D8m pentamolybdenum trisilicide
functional: r²SCAN
electron–phonon mass-enhancement parameter λ: 0.48
proportion of the total e-ph coupling strength λ carried by the three lowest-lying branches: 8 %
superconducting transition temperature: 1.3 K
superconducting critical temperature Tc (anisotropic calculation): 1.5 K
superconducting transition temperature from the McMillan formula: 1.5 K
Allen–Dynes Tc: 1.5 K

Ca₇Sn₃O₂ [#65]
functional: HSE
E_f: -1.41 eV atom⁻¹

MnFe₃O₅ [#63]
functional: r2SCAN+U
volume: 10.2 Å3/atom

SrBi₂O₄ [#12]
functional: r2SCAN+rVV10
lattice thermal conductivity along the a axis at room temperature from the Boltzmann transport equation with r2SCAN: 0.91 W/mK
κL along b at room temperature (r2SCAN, phonon BTE): 4.94 W/mK
lattice thermal conductivity along the c axis at room temperature (BTE, r2SCAN): 1.58 W/mK
phonon mean-free-path at a normalised accumulated thermal conductivity of 0.5 at room temperature (Peierls–Boltzmann equation, r²SCAN): 12.6 nm
average LTC at room temperature excluding isotope scattering, from r2SCAN Boltzmann transport calculations: 2.48 W/mK
4ph scattering rate Γ_4ph normalised by the total rate for heat-carrying modes at room temperature (BTE with r2SCAN force constants): 9.7 %

NaCl, neutral Cl vacancy, rock-salt, charge 0, unpaired electrons: 1
functional: CCSD(T) embedded in RPA+
remark: In sodium's salts so few virtual orbitals probably leave it 0.1 to 0.3 eV too low; this method missed its lab check
defect formation energy (DFE) w.r.t. one half of a free Cl₂ molecule: 5.01 eV

TlNbV2O8 [Pnma]
functional: r²SCAN
zz component of the Tl electric-field-gradient tensor in its principal axis system: -7.25 ×10²¹ V/m²
EFG asymmetry (Tl): 0.65
zz component of the Nb electric-field-gradient tensor in its principal axis system: -1.57 ×10²¹ V/m²
EFG asymmetry (Nb): 0.71
magnitude of e²qQ/h at the Nb site: 12.2 MHz
highest zero-field quadrupole resonance frequency of the Nb nuclei: 1.95 MHz

CrH₁₆C₈O₂Br₂ (001) surface [#2], a half-occupied layer of H termination above a half-occupied layer of H and C
functional: r2SCAN+rVV10
directionally averaged tensile surface stress: 0.0 N/m

Li2CaOsO6 [P21/c]
functional: r²SCAN
effective hole mass along a direction tilted 12° from the c axis: 3.5 m₀
effective mass of holes in the b direction: 5.5 m₀
hole mass 12° off the bc-plane normal: 11 m₀

Hf₂TiPt₉ [#123]
functional: r²SCAN
DOS at the Fermi level: 0.12 per eV per atom

HfPtAu [#107]
functional: r²SCAN
bandwidth of hyperbolic dispersion: 0.00 eV
average imaginary part of the interband relative permittivity (800–2500 nm): 5.0

YAu₃P₂ [#12]
functional: r2SCAN+rVV10
volume: 22.1 Å3/atom

aluminum nitride, Li–Li complex (Li_Al–Li_Al)
functional: HSE
remark: Li_Al–Li_Al can rearrange into a lower defect
pair binding energy (energy released on pairing) for Fermi energy at mid-gap: -1.54 eV